DFT results

When FeLaBa2O6 [Fm-3m] (using the Ba2ScFeO6 cell parameters) is calculated with r²SCAN-L, the magnetization M is 0.30 μB/atom.
When PdCo4Fe [P6/mmm] is calculated with LDA, the magnetization M is 1.58 μB/atom.
We ran r²SCAN on Mn7Pd [Fm-3m] ((001) plane strained biaxially by -1%) (remark: doubtful: the cells may be in different spin or electronic states, so their differences needn't come from the stated change) and found that its magnetization M is 3.45 μB/atom.
When pyrochlore Bi2Sn2O7 [Fd-3m] is calculated with r²SCAN, the magnetization M is 0.00 μB/atom.
We ran HISS on MoGaO3 [C2/c] (remark: not the ground state) and found that its magnetization M is 0.60 μB/atom.
We ran r²SCAN+rVV10 on K3VSe4 [Pnma] and found that its magnetization M is 0.00 μB/atom.
We ran r²SCAN on Pd9Mn2Te [P4/mmm] and found that its magnetization M is 0.86 μB/atom.
We ran r²SCAN on V2CrS4 [P-1] (remark: doubtful) and found that its magnetization M is 0.00 μB/atom.
We ran r²SCAN+rVV10 on OsTh2 [P-3m1] and found that its magnetization M is 0.00 μB/atom.
We ran r²SCAN on Cr2SrLi2Se5 [P1] (remark: the magnetic order is undecided) and found that its magnetization M is 0.60 μB/atom.
When URbBS4 [P2_1/m] is calculated with r²SCAN, the magnetization M is 0.29 μB/atom.
When Pt2Ni3B2 [C2/m] is calculated with r²SCAN, the magnetization M is 0.00 μB/atom.
We ran r²SCAN on PdVTi2 [Fm-3m] and found that its magnetization M is 0.30 μB/atom.
We ran OFR2 on NaBVO4 [I-4] and found that its magnetization M is 0.14 μB/atom.
We ran r²SCAN+U+rVV10 on RbK2Cu2Cl6 [C2/m] and found that its magnetization M is 0.09 μB/atom.
We ran r²SCAN on CsNpF5 [C2/c] and found that its magnetization M is 0.00 μB/atom.